First-principles data

Calculations on SnGaBaH in #156 with r²SCAN with spin-orbit coupling yield a conduction-band-edge spin splitting calculated with r²SCAN of 0.000 meV, a r²SCAN spin-splitting energy ΔE at the VBM of 0.000 meV, a r²SCAN conduction-band-edge Rashba constant of 0.02 eV Å, a r2SCAN Rashba coefficient α_R at the valence band maximum of 0.00 eV Å and a valley splitting Δ_v of the valence band edge at the r²SCAN level of 0.000 meV.